Calculated properties

At the r2SCAN+rVV10 level, ZnInGaTe4 in I-4, no. 82 (T/K = 300) shows a median heat-carrier MFP of 85 nm, a median vg (heat carriers) of 1.6 km s⁻¹ and a median phonon lifetime (heat-carrying modes) of 49 ps.

According to r2SCAN meta-GGA, NdRh2B2C in I4/mmm, no. 139 has an avg. Bader vol. (Nd) of 17.2 Å³, an avg. Bader vol. (Rh) of 16.4 Å³, an avg. Bader vol. (B) of 5.6 Å³ and an avg. Bader vol. (C) of 14.7 Å³.

At the r2SCAN meta-GGA level, Ba4RhBi in C2/c, no. 15 shows a calculated band gap including spin-orbit coupling of 0.00 eV.

According to r2SCAN+rVV10, CsRbH2 in P4/mmm has an E_form of -0.3 eV/atom.

According to r2SCAN meta-GGA, BaInGa(010) in C2/m, no. 12 (top layer BaInGa, then BaInGa) has a surface energy γ of 0.7 J/m^2.

According to r2SCAN+rVV10, orthorhombic Gd3NbO7(010) grown on orthorhombic La3TaO7(100) has a work of separation of 3.08 J/m^2, a minimum atom–atom distance between film and substrate of 2.24 Å and an interface dipole potential of 3.14 eV.

According to r2SCAN+rVV10 shifted to the HSE06 gap, Cs2HgSe2 in Pbam, no. 55 has a static refractive index n(0) of 2.07, a high-frequency dielectric constant ε∞ of 4.29, a RI at 589 nm of 2.19, an optical anisotropy Δn in the long-wavelength limit of 0.449, a Δn(589 nm) of 0.567 and an Abbe's number of 11.

At the r2SCAN meta-GGA level, LiCa4B3N6 in Im-3m, no. 229 shows a one-dimensional rms displacement of Li atoms at 0 K of 0.087 Å, a one-dimensional rms displacement of Ca atoms at 0 K of 0.049 Å, a one-dimensional rms displacement of B atoms at 0 K of 0.058 Å and a one-dimensional rms displacement of N atoms at 0 K of 0.062 Å.

At the HSE06+SOC level, YZnSn in P6_3/mmc, no. 194 shows an intrinsic Seebeck coefficient at 600 K with DOS scattering of -12 uV/K and an intrinsic Seebeck coefficient at 900 K with DOS scattering of -11 uV/K.

At the HSE06 hybrid DFT level, CrMoO4 in Cmmm shows a largest sphere-integrated Cr moment magnitude of 2.46 μ_B and a largest sphere-integrated Mo moment magnitude of 0.59 μ_B.

At the PBEsol+SOC level, Zr2VW in R-3m shows a DOS within ~0.4 eV of EF of 1.378 states/eV per atom, a maximum site-projected spin moment of 1.806 μ_B and a maximum on-site orbital magnetic moment (absolute value) of 0.052 μ_B.

At the r2SCAN+U level, Ba3Fe2Ga2Al2O12 in P2_1, no. 4 shows a distance to the convex hull of 32 meV atom⁻¹ and a ρ of 4.59 g/cm^3.

At the r2SCAN+rVV10 with HSE06 band edges level, cubic SnF3(100) on cubic TbNiSb(110), coincidence cell 3 (remark: 4f levels left out) shows a valence band offset of SnF3 with respect to TbNiSb of -2.81 eV and a conduction band offset of SnF3 with respect to TbNiSb of 0.712 eV.

According to HSE06 hybrid DFT, the point defect Ge_As in a sheet of AsP (dopant: Ge, 6.25%) has a calculated energy of the lowest unoccupied state relative to the highest occupied state of 1.264 eV, a total spin moment per cell of 1 μ_B and a maximum site-projected spin moment of 0.212 μ_B.

According to r2SCAN meta-GGA, La3Bi2Se in P-3m1, no. 164 has a G-modulus of 32 GPa and a modulus of elasticity in tension of 81 GPa.

According to r2SCAN+rVV10, CsNdZnTe3 in Cmcm (temperature: 300) has a r2SCAN Boltzmann-transport lattice thermal conductivity κl along the best-conducting direction at 300 K of 1.52 W/(m K), a Tr(κL)/3 of the isotopically pure material at 300 K (BTE, r2SCAN functional) of 0.94 W/(m K), a fractional four-phonon contribution to the inverse lifetime of heat-carrying phonons at 300 K from Boltzmann transport theory at the r2SCAN level of 11.6 %, a phonon MFP at 50% of cumulative κL at 300 K from the Boltzmann transport equation with r2SCAN of 12.1 nm, a r2SCAN phonon thermal conductivity in the a direction at 300 K from Boltzmann transport theory of 1.52 W/(m K) and a κL along b at 300 K (r2SCAN, phonon BTE) of 0.40 W/(m K).

At the r2SCAN+rVV10 level, cubic Ge(100) grown on cubic BaSnO3(110), coincidence cell 3 shows a work of separation of 1.52 J/m^2, a minimum atom–atom distance between film and substrate of 1.79 Å and an interface dipole potential of -0.0395 eV.

According to r2SCAN meta-GGA, Pd3As(110) in I-4, no. 82 (top layer 2 Pd, then PdAs) has a perpendicular relaxation of the outermost palladium atoms away from the slab's central plane of -0.21 Å.

At the r2SCAN meta-GGA level, Na6Hf2O7 in P-1, no. 2 shows an electron effective mass mn* (density of states) of 0.61 mₑ, a 300 K effective density of conduction-band states NC of 1.2e+19 cm^-3, a splitting between the lowest and second-lowest conduction bands of 2.37 eV, a mh* of 7.3 mₑ, a mdh* of 15 mₑ and a NV (300 K) of 1.5e+21 cm^-3.

At the r2SCAN+rVV10 level, CdGe3Zn2O6 in Cmm2, no. 35 shows a ρ of 5.400 g/cm^3, an average nearest-neighbor distance of 2.018 Å, a lattice parameter a of 5.263 Å, a lattice constant b of 15.75 Å and a ⟨dNN⟩ (Ge site, 4-fold coordination) of 2.029 Å.

At the HSE06 hybrid DFT level, the point defect N_i in a-O0.5714Al0.2857Mg0.1429 (mean across sites) (remark: this method missed its lab check; a learned potential made the glass) shows a vertical transition level (-2 → -1) relative to the valence band maximum of 0.63 eV, a vertical defect level below Ec, charge state -2 to -1 of 4.60 eV, a vertical transition level (-3 → -2) relative to the valence band maximum of 1.50 eV and a vertical defect level below Ec, charge state -3 to -2 of 3.67 eV.

At the r2SCAN meta-GGA level, CaC2-II shows a calculated E_gap of 2.3 eV.

At the r2SCAN+U level, Ti2VO6 in Pnnm, no. 58 shows an energy separation to the next valence band of the same spin of 1.41 eV.

According to r2SCAN+SOC, VMo2 in I4/mmm, no. 139 has an atomic volume of 15 A^3/atom.

At the HSE06 hybrid DFT level, Rb2LiInAs2 in Ibam, no. 72 shows a calculated direct gap Eg^dir of 1.53 eV and a calculated band gap including spin-orbit coupling of 1.41 eV.

According to r2SCAN+rVV10, LaP in P6_3/mmc, no. 194 has a Fermi-level DOS projected onto La 5d orbitals (per eV per La atom) of 0.074, a Fermi-level DOS projected onto La 4f orbitals (per eV per La atom) of 0.011 and a Fermi-level DOS projected onto P 3p orbitals (per eV per P atom) of 0.043.

According to r2SCAN+rVV10, HgZnSe2 in Pna2_1, no. 33 (T/K = 300) has a force from third-order IFCs as % of that from second-order IFCs at classical thermal displacements of 25, a Γ_4ph as a percentage of Γ_total for heat-carrying phonons of 28 and a Wigner coherence term as a percentage of total κL of 15.

According to r2SCAN+rVV10, the point defect V_S (q = 0) in Pb2Bi2S5 in Pnma, no. 62 has a vacancy-induced Δμ_tot of 0.00 μ_B.

At the r2SCAN meta-GGA level, HfNbV4 in F-43m, no. 216 shows an atomic volume of 16 A^3/atom.

At the r2SCAN meta-GGA level, LaNiSn in P-62m, no. 189 shows a mean ε2 over 800–2500 nm (interband only, no Drude term) of 33.

At the r2SCAN meta-GGA level, the point defect V_N (q = 0) in Ba3Ca2Si2N6 in C2/c, no. 15 (Wyckoff position 8f (0.17, 0.1, 0.66), in the N-rich limit) shows a defect formation energy of 3.4 eV.

According to r2SCAN+rVV10 with HSE06 band edges, zinc-blende AlSb(110) covered by B2 TiTc(110) (remark: this method failed a lab check: a barrier's change between two metals on one substrate) has an n-type Schottky barrier height of 0.922 eV and a p-type Schottky barrier height of 0.633 eV.